{"compound": "TiNiFrOF5", "space_group": "Imma, orthorhombic", "method": "r²SCAN+U", "total magnetic moment [μB/formula unit]": 0.00}
{"compound": "Tc2NbGe", "space_group": "Cmcm, orthorhombic", "method": "r²SCAN", "total magnetic moment [μB/formula unit]": 0.00}
{"compound": "Bi2VMn", "space_group": "P-3m1, trigonal", "method": "GGA-PBE", "remark": "another spin order may be lower", "total magnetic moment [μB/formula unit]": 5.42}
{"compound": "CoBa4S5", "space_group": "Pnma, orthorhombic", "method": "r²SCAN", "total magnetic moment [μB/formula unit]": 0.00}
{"compound": "orthorhombic perovskite lead zirconium oxide", "space_group": "Pbam, orthorhombic", "method": "r²SCAN", "total magnetic moment [μB/formula unit]": 0.00}
{"compound": "Ce2OS2", "space_group": "P21/c, monoclinic", "method": "r²SCAN", "total magnetic moment [μB/formula unit]": 2.0}
{"compound": "NiCu2Se3", "space_group": "Cc, monoclinic", "method": "r²SCAN", "total magnetic moment [μB/formula unit]": 0.00}
{"compound": "ScRuSn", "space_group": "P-62m", "method": "r²SCAN", "total magnetic moment [μB/formula unit]": 0.1}
{"compound": "LiIrO4", "space_group": "Cmmm", "method": "r²SCAN", "total magnetic moment [μB/formula unit]": 0.00}
{"compound": "Ir2PdO6", "space_group": "P42/mnm, tetragonal", "method": "r²SCAN", "remark": "the magnetic order is undecided", "total magnetic moment [μB/formula unit]": 0.98}
{"compound": "LiHS (lithium hydrogen sulfide)", "space_group": "Cmc21, orthorhombic", "method": "r²SCAN", "total magnetic moment [μB/formula unit]": 0.00}
{"compound": "FePO4", "space_group": "I-4", "method": "r²SCAN+U", "total magnetic moment [μB/formula unit]": 0.00}
{"compound": "Fe7Bi5O18", "space_group": "C2, monoclinic", "method": "r²SCAN", "total magnetic moment [μB/formula unit]": 5.00}
{"compound": "CoPO4 (cobalt(III) phosphate)", "space_group": "P21, monoclinic", "method": "r²SCAN+U", "total magnetic moment [μB/formula unit]": 0.00}
{"compound": "ZnCoSr2O2Se2", "space_group": "P3m1, trigonal", "method": "PBEsol+SOC", "remark": "other calculations of this phase find no net moment", "total magnetic moment [μB/formula unit]": 2.99}
{"compound": "CoN2H6Cl2", "space_group": "C2/m, monoclinic", "method": "r²SCAN+U+rVV10", "total magnetic moment [μB/formula unit]": 0.00}